We ran DFT (r2SCAN) on Cu<sub>3</sub>(PO<sub>4</sub>)<sub>2</sub> [P2<sub>1</sub>/c] and found that its m<sub>e</sub>* is 12.00 m_e. We ran DFT (r2SCAN) on Nb [Fddd] and found that its wavelength of the reflectance dip is 430 nm and its reflectivity at the dip is 57 %. We ran PBE0 on B20 MnSi [P2<sub>1</sub>3] and found that its theoretical band-gap energy is 0.00 eV. Experiment gives MnSi (P213) a band gap of 0 eV (a metal, no gap). We ran DFT (r2SCAN) on Sr<sub>2</sub>BiTaO<sub>6</sub> [C2/m] (remark: with spin-orbit coupling) and found that its energy relative to competing phases is 62 meV atom⁻¹. When a neutral Ni antisite on the Ge site in Ni<sub>3</sub>Ge [P6<sub>3</sub>/mmc] (24-atom cell) is calculated with r2SCAN+rVV10, the density of states within about 0.4 eV of the Fermi energy is 1.012 states/eV per atom, the DOS spin polarization near E<sub>F</sub> is -30.15 % and the maximum spin magnetic moment on a single atom is 0.750 Bohr magnetons. When MgIrGa [I4mm] (-1% biaxial strain in the (001) plane) is calculated with DFT (PBEsol), the lowest optical phonon frequency at Γ (imaginary shown as negative) is 173.5 cm⁻¹. When Hf<sub>3</sub>Zn<sub>2</sub>Ga<sub>4</sub> [C2/m] is calculated with DFT (r2SCAN), the mean Bader basin volume V<sub>Bader</sub> of Hf is 15.4 Å3, the mean Bader basin volume V<sub>Bader</sub> of Zn is 15.6 Å3 and the mean Bader basin volume V<sub>Bader</sub> of Ga is 18.2 Å3. We ran r2SCAN with HSE06 band edges on Cu vacancy in CuAl3P2Se2 [P-4m2] (in the growth that favours it most) and found that its ΔE<sub>f</sub>(q = 0) with the Fermi energy at the VBM is 0.85 eV and its ΔE<sub>f</sub>(q = -1) with the Fermi energy at the VBM is 1.03 eV. When TaNbMoAu [P4/nmm] is calculated with DFT (r2SCAN), the mass per unit volume is 13.68 g/cm^3, the atomisation energy per atom is 5.96 eV per atom and the density of states at the Fermi level is 0.798 per eV per atom. When Sr2PdCu4Sb3 [C222] is calculated with DFT (r2SCAN), the density of states within about 0.4 eV of the Fermi energy is 0.274 states/eV per atom. We ran r2SCAN+U+rVV10 on trirutile Ta<sub>2</sub>VO<sub>6</sub> and found that its shear modulus is 91 GPa and its Young's modulus (Y) is 240 GPa. We ran DFT (r2SCAN) on La<sub>3</sub>Ag<sub>4</sub>Si<sub>4</sub> [Immm] (remark: metallic, and in good metals electrons carry most of the heat) and found that its B/G ratio is 1.89, its compressional wave velocity is 4.68 km s⁻¹, its transverse wave speed c<sub>T</sub> is 2.60 km s⁻¹, its average sound velocity is 2.90 km s⁻¹, its characteristic Debye temperature Θ is 311 K and its minimum phonon thermal conductivity is 0.71 W m-1 K-1. When double perovskite Ca<sub>2</sub>InOsO<sub>6</sub> (at 600 K) is calculated with DFT (r2SCAN), the 50% quantile of the κ<sub>L</sub>-weighted phonon frequency distribution for a 100 nm grain size is 75 cm⁻¹ and the 90% quantile of the κ<sub>L</sub>-weighted phonon frequency distribution for a 100 nm grain size is 291 cm⁻¹. We ran DFT (r2SCAN) on BaFe<sub>2</sub>In<sub>9</sub> [P6/mmm] and found that its theoretical band-gap energy is 0.00 eV. We ran DFT (r2SCAN) on NaPa<sub>2</sub>WO<sub>8</sub> [Cmmm] and found that its magnetization M is 0.08 μ_B/atom. When Y<sub>2</sub>Ru<sub>2</sub>Zn<sub>3</sub> [C2/m] is calculated with DFT (r2SCAN), the unscreened Drude plasma frequency ħω_p is 3.31 eV, the minimum Drude plasma frequency over polarization directions is 2.84 eV, the energy of the lowest-lying plasmon is 13.05 eV, the α<sub>s</sub> (opaque sample) is 43 %, the daylight transmittance of a 10 nm film is 24 % and the spectral extent of optical hyperbolicity is 0.00 eV.